DFT results

r2SCAN+rVV10 predicts that HgAs2 [P21/c] has a mean Bader charge (Hg) of 0.13 e and a mean Bader charge (As) of -0.07 e.

r2SCAN+U predicts that Cs2PbCuF6 [I4/mmm] has a net magnetic moment of 0.00 μB/atom.

r²SCAN predicts that Ca5Mo2N7 [P-1] has a formation energy of -1.18 eV/atom.

r²SCAN gives FeCo2InC [P4/mmm] a net magnetic moment of 0.82 μB/atom.

HSE gives Ca2Mg2Cd2NiO7 [R-3m] a calculated band gap of 2.64 eV.

r²SCAN predicts that Rh2FeAl [P4/mmm] has a reflectance (450 nm) of 54 %, a reflectance (550 nm) of 51 %, a reflectance (633 nm) of 50 % and a reflectance (650 nm) of 50 %.

HSE predicts that YInTe2 [R3m] has a calculated least direct gap of 1.69 eV, a calculated band gap with spin-orbit coupling of 0.22 eV and a calculated least direct gap with spin-orbit coupling of 1.58 eV.

r²SCAN predicts that ordered TiSe0.75S0.25 [C2] has a volume of 16.5 Å³/atom.

GW (G0W0@HSE06) gives Na6Cd2O2(O2)3 [P-6m2] a calculated band gap of 3.64 eV.

GGA-PBEsol gives SnPd3Te6 [R3m] a volume of 24.3 Å³/atom.

r²SCAN predicts that Hf2CP [P63/mmc] has a formation energy of -1.26 eV/atom.

PBE0, of the electrons alone, at long wavelengths gives NaAlSi6O(CN2)4N6 [P21] a birefringence of 0.261 and a refractive index of 1.727.